Simulation summary

When tetragonal Li4WO5 (I4) is calculated with DFT (r2SCAN), the mass per unit volume is 5.48 g/cc, the energy relative to competing phases is 30 meV per atom and the E_coh per atom is 5.21 eV/atom.
We ran r2SCAN+rVV10 on cubic Ag3NbTe4 (P-43m) and found that its mass per unit volume is 6.05 g/cc, its energy relative to competing phases is 9 meV per atom and its E_coh per atom is 3.54 eV/atom.
When Fe65P19B16 metallic glass is calculated with DFT (r2SCAN) (remark: a learned potential made the glass), the mass density ρm is 6.759 g/cc, the mean coordination number ⟨r⟩ is 11.41, the mean bond distance is 2.456 angstrom and the formation energy per atom is -0.093 eV/atom.
When monoclinic MnCoPt6Ni6 (Cm) is calculated with DFT (PBEsol), the mass per unit volume is 15.08 g/cc, the mean nearest-neighbor separation is 2.505 angstrom, the lattice constant a is 29.45 angstrom, the b is 2.667 angstrom, the unit-cell parameter c is 4.595 angstrom and the conventional-cell β is 92.76 deg.
When amorphous As39Sb16Ge8Te37 is calculated with r2SCAN+rVV10 (remark: a learned potential made the glass), the dens. is 5.52 g/cc.
We ran DFT (r2SCAN) on monoclinic hafnium oxide (C2/m) and found that its mass per unit volume is 8.94 g/cc, its energy relative to competing phases is 81 meV per atom and its E_coh per atom is 7.74 eV/atom. As measured, HfO2 (phase not stated) has a density of 10.108 g/cm³ (X-ray diffraction) and a cohesive energy of 7.815 eV per atom (heats of formation).
When NdCo2P2 (I4/mmm) is calculated with DFT (r2SCAN), the mass per unit volume is 7.26 g/cc.
We ran r2SCAN+rVV10 on amorphous 39.9Al2O3–60.1CaO (mol%) (remark: a learned potential made the glass) and found that its dens. is 2.93 g/cc.